crystal, space group, functional, result
rhombohedral Pb₇Si₃C₄, R3m, PET-MAD-S 1.6 (machine-learned potential), volume of the unit cell (hexagonal axes) 944.6 Å³; number of formula units Z 3
MnCrVO4, Imma, r2SCAN, unit-cell volume (28 atoms) 301.3 Å³
orthorhombic GeAl₂O₄, Ama2, r2SCAN+rVV10, cell volume (Z = 4) 378.5 Å³; volume per atom 13.52 Å³
tetragonal RbGaTe₂, I4/mcm, r2SCAN+rVV10, unit cell volume 536.8 Å³; number of atoms in the cell 16
TiTaWGa, F-43m, PET-MAD-S 1.6 (machine-learned potential), unit cell volume 258.2 Å³; number of formula units Z 4
trigonal CoCu₅Al₄, P3m1, SevenNet-l3i5 (machine-learned potential), cell volume 133.3 Å³; number of atoms in the cell 10; volume per atom 13.33 Å³
AlBN2, P3m1, PET-MAD-S 1.6 (machine-learned potential), unit cell volume 32.82 Å³; number of atoms in the cell 4
rhombohedral CsVCl₆, R3̄m, HISS, "unit-cell volume (hexagonal axes, Z = 3) 750.5 Å³; volume per atom 31.27 Å³"
cubic La₃Al, Pm3̄n, r2SCAN, unit cell volume 259.7 Å³; number of atoms in the cell 8
monoclinic Sr₂AlGeAs, P2₁/m, r2SCAN, cell volume V (10 atoms) 298.2 Å³
triclinic C₂₄H₁₆Cu₂FeI₄N₈, P1̄, r2SCAN+rVV10, unit cell volume 676.5 Å³; number of formula units Z 1
tetragonal Fe₂Ni₃Au, P4/mmm, PBEsol, volume of the conventional unit cell 71.26 Å³; number of formula units Z 1; volume per atom 11.88 Å³